DFT results

We ran r2SCAN+rVV10 on HgC4N2H4Br2 (C2/m) and found that its mean electron mass is 1.80 electron masses.
We ran r2SCAN+rVV10 on MgZnTe2 (P-4m2) and found that its mean electron mass is 0.18 electron masses.
We ran HLE16 on K2HgSiSe4 (I-42m) (in the unit cell of K2HgGeSe4) (remark: doubtful) and found that its mean electron mass is 0.71 electron masses.
We ran GGA-PBEsol on ZnHgTi2O6 (R3) (remark: doubtful) and found that its mean electron mass is 1.36 electron masses.
When KTeS3 (P-1) is calculated with r2SCAN+rVV10, the mean electron mass is 0.49 electron masses.
When RbScPuBr6 (P-31c) is calculated with r2SCAN+rVV10, the mean electron mass is 14.00 electron masses.
When K3In2Cl5 (I4/mmm) is calculated with TPSS, the mean electron mass is 0.40 electron masses.
We ran HLE17 on PbBi2SnO6 (R3) and found that its mean electron mass is 1.07 electron masses.
We ran HISS on Rb3NaLiI5 (Imm2) and found that its mean electron mass is 0.31 electron masses.
When Sr16V12O39 (P1) is calculated with r2SCAN+U, the mean electron mass is 0.69 electron masses.
We ran r2SCAN+rVV10 on CsHoGeSe3 (P21/m) and found that its mean electron mass is 0.44 electron masses.
When PbCdSSe (R3m) is calculated with GGA-PBEsol, the mean electron mass is 0.21 electron masses.
We ran r2SCAN+rVV10 on Ta2SiTe4 (P21/c) and found that its mean electron mass is 0.42 electron masses.
When CsKMg2SbAs (Imm2) is calculated with LDA, the mean electron mass is 0.14 electron masses.
When C9H13Cl2N3O (P-1) is calculated with r2SCAN+rVV10, the mean electron mass is 6.80 electron masses.
We ran r2SCAN+U on Li4CuNi3O8 (C2/m) and found that its mean electron mass is 3.80 electron masses.
When K2Se2 (P-62m) is calculated with r2SCAN+rVV10, the mean electron mass is 0.38 electron masses.
When Cs4Rb4ZnHgBi4 (C2/m) (under 0.5 GPa pressure) is calculated with r²SCAN, the mean electron mass is 0.25 electron masses.
When Lu2MgS4 (Fd-3m) is calculated with r²SCAN, the mean electron mass is 0.47 electron masses.
When In2UI4Cl2 (C2/m) is calculated with r2SCAN+rVV10, the mean electron mass is 4.80 electron masses.
When PbCd5Te2S4 (P1) is calculated with LDA, the mean electron mass is 0.23 electron masses.
When SrHfTeO6 (P312) is calculated with mTASK, the mean electron mass is 0.77 electron masses.
When NaAgRuCl6 (P-31c) is calculated with r²SCAN, the mean electron mass is 2.20 electron masses.
We ran r2SCAN+U on CaMnF5 (C2/c) and found that its mean electron mass is 7.40 electron masses.
We ran r2SCAN+U+rVV10 on FeInO2Cl2 (Pmm2) and found that its mean electron mass is 7.80 electron masses.
When BaSrYNbO6 (F-43m) is calculated with r²SCAN, the mean electron mass is 0.77 electron masses.
When Li2CdP4O12 (Pnma) is calculated with r²SCAN, the mean electron mass is 0.60 electron masses.
We ran optB86b-vdW on AgLiZnTe2 (P3m1) and found that its mean electron mass is 0.07 electron masses.
We ran EV93 on Cs3TaO2S2 (Imm2) and found that its mean electron mass is 0.63 electron masses.
We ran r2SCAN+U+rVV10 on KCuMoCl6 (C2/c) and found that its mean electron mass is 32.00 electron masses.
When CaZnP14 (Pnma) is calculated with r²SCAN, the mean electron mass is 0.93 electron masses.
We ran r²SCAN on Cs2K3PuO6 (C2/m) and found that its mean electron mass is 24.00 electron masses.